DFT (r2SCAN) run on Sc6Mg2O (space group Fm-3m) finished: optical reflectivity R at 450 nm = 40 %, optical reflectivity R at 550 nm = 50 %, optical reflectivity R at 633 nm = 61 %, optical reflectivity R at 650 nm = 61 %
r2SCAN+U run on langbeinite-type K2Ni2(SO4)3 finished: modulus of rigidity (G) = 40.3 GPa, Young's modulus = 101 GPa, Poisson's ratio = 0.25, ρ = 3.36 g cm⁻³, bulk modulus B = 67.1 GPa, Ranganathan–Ostoja-Starzewski anisotropy index = 0.03
DFT (r2SCAN) run on K2HgGeTe4 (space group I-42m) finished: r2SCAN-calculated ε_inf = 8.22
r2SCAN+rVV10 run on C4H12Cu3N20 (space group P-1) finished: distance to the convex hull = 399 meV atom⁻¹, atomization energy per atom = 4.07 eV/atom, ρ = 2.21 g cm⁻³
DFT (r2SCAN) run on YSi2 (space group P6/mmm), (10-10) surface, ending in Si over Y finished: outward displacement of the outermost Si atoms relative to the slab centre = -0.15 angstrom
DFT-PBEsol run on La2Pt4ZnAg3 (space group C222) finished: volume = 20 A^3/atom
hybrid DFT (HSE06) run on BaGa2SiO6 (space group C2/c) finished: computed band gap = 4.8 eV
DFT (r2SCAN) run on Y3GaS2 (space group Immm) finished: ω_p = 2.94 eV, rms Fermi velocity ⟨v_F²⟩^(1/2) = 6.50 ×10⁵ m/s, ρλ = 37.1 ×10⁻¹⁶ Ω m², ħω_p,min = 2.58 eV, maximum plasma frequency = 3.13 eV, product of resistivity and electron mean free path along the most favourable axis = 32.2 ×10⁻¹⁶ Ω m²
DFT (r2SCAN) run on Si-I, bismuth–chlorine defect pair (Bi_Si–Cl_i) finished: metastable donor level (+/0) above E_v = 0.26 eV
DFT (r2SCAN) run on Ba2Cu2In (space group Cmmm) finished: CIELAB lightness L* = 77, a* = 0.00, b* (CIELAB color) = 0.00, CIE 1976 a,b chroma = 0.00
hybrid DFT (HSE06) run on K3ZrSeBrF4 (space group I4mm) finished: computed E_g (direct) = 4.84 eV, computed E_gap with SO coupling = 4.73 eV
DFT (r2SCAN) run on Ti4CN3 (space group R-3m) finished: ω_p = 6.15 eV, rms Fermi velocity ⟨v_F²⟩^(1/2) = 6.29 ×10⁵ m/s, ρλ = 8.54 ×10⁻¹⁶ Ω m², ħω_p,min = 5.52 eV, maximum plasma frequency = 6.44 eV, product of resistivity and electron mean free path along the most favourable axis = 7.89 ×10⁻¹⁶ Ω m²
mBEEF run on KNbO3 (space group Pm), hafnium substituting for potassium (Hf_K), 1 in 6 finished: highest spin moment of any atom = 0.161 μB
r2SCAN+rVV10 with HSE06 band edges run on orthorhombic copper monotelluride (001) contact to tetragonal bismuth oxyselenide (101) (remark: this method failed a lab check: a barrier's change between two metals on one substrate) finished: φ_Bp = 0.308 eV
DFT (r2SCAN) run on MnAu14In (space group Amm2) finished: heat of formation = -0.1 eV/atom
HSE06+D3 run on Be2SbI (space group I-42d) finished: computed band gap = 2.2 eV
r2SCAN+rVV10 run on CsSmGeSe4 (space group P2_12_12_1) (remark: 4f levels left out) finished: computed band gap = 2.0 eV [observed: band gap = 2.2 eV (orthorhombic)]
r2SCAN+rVV10 run on tetragonal niobium phosphide (001)/monoclinic indium disilicate (010) interface, lattice match 3 finished: shortest interatomic distance across the interface = 1.94 angstrom
hybrid DFT (HSE06) run on amorphous InGaZnO4, Cr on In's site, mean over sites (remark: this method missed its lab check; a learned potential made the glass; only 3 of 6 sites gave a value; often inside a band) finished: unrelaxed charge transition level, energy below E_CBM, +2 → +3 in the +2 geometry = 3.29 eV
r2SCAN+U and HSE06 run on NiNbO4 (space group I41md) finished: ε_s = 66
r2SCAN+rVV10 with HSE06 band edges run on MgGa2Se2S2 (space group R-3m), Mg vacancy, in the growth that favours it most finished: defect formation energy E^f for a mid-gap Fermi level = 2.46 eV
DFT (r2SCAN) run on AgGaS2 (space group Cc) finished: heat of formation = -0.6 eV/atom [observed: AgGaS2 (I-42d): formation enthalpy = -0.7846 eV/atom (298 K, EMF)]
DFT (r2SCAN) run on In3O3N (space group Ima2) finished: In 5s electron count per atom (filled states) = 0.6, In 5s-band center vs. E_F (occupied states) = -5.67 eV, In 5p electron count per atom (filled states) = 0.8, In 5p-band center vs. E_F (occupied states) = -3.96 eV, O 2p electron count per atom (filled states) = 4.9, O 2p-band center vs. E_F (occupied states) = -3.61 eV
DFT (r2SCAN) run on CaC6 (space group R-3m) finished: ε_1 at 633 nm = -7.8, imaginary part of the dielectric function at 633 nm = 2.4
r2SCAN+rVV10 run on Tl3PmY2S6 (space group C2/m) finished: minimum Y–S interatomic distance = 2.75 angstrom, minimum Pm–S interatomic distance = 2.81 angstrom, minimum Tl–S interatomic distance = 3.19 angstrom
HSE06+SOC run on Cs3IO5 (space group Cmcm), electrons finished: absolute Seebeck coefficient S(T = 900 K) at doping level N = 1e+18 cm⁻³ = -566 uV/K, absolute Seebeck coefficient S(T = 900 K) at doping level N = 1e+19 cm⁻³ = -368 uV/K, absolute Seebeck coefficient S(T = 900 K) at doping level N = 1e+20 cm⁻³ = -184 uV/K, absolute Seebeck coefficient S(T = 900 K) at doping level N = 1e+21 cm⁻³ = -61 uV/K
r2SCAN+rVV10 run on amorphous 53.7Ta2O5-31.5Bi2O3-14.8TiO2 (mol%) (remark: a learned potential made the glass; this method failed its lab check; its conductivities tend to be low) finished: harmonic (Allen-Feldman) thermal conductivity at 600 K = 0.700 W/m-K
GW (G0W0@HSE06) run on Sr4SnTe5 (space group I4/mmm) finished: computed band gap = 1.5 eV
r2SCAN+U run on FeF4 (space group C2/c), temperature: 300 finished: relative weight of four-phonon processes in the scattering of heat-conducting phonons at 300 K (r2SCAN+U Boltzmann transport) = 23.1 %, phonon mean free path at 50% cumulative lattice thermal conductivity at 300 K (BTE, r2SCAN+U) = 4.8 nm
DFT (LDA) run on Nb4MoCN4 (space group P3m1), neutral carbon vacancy (V_C), 40-atom cell finished: density of states within about 0.4 eV of the Fermi energy = 0.307 states/eV per atom
r2SCAN+SOC run on C20H22N4O6S2 (space group P-1) finished: magnitude of the valence-band spin splitting = 0.00 meV, k-linear spin-splitting coefficient of the valence band = 0.00 eV Å, spin splitting of the conduction band = 0.00 meV, CB spin-splitting coefficient α = 0.00 eV Å
MS0 run on PtAgRu6 (space group P2/m) finished: density of states within about 0.2 eV of the Fermi energy = 0.872 states/eV per atom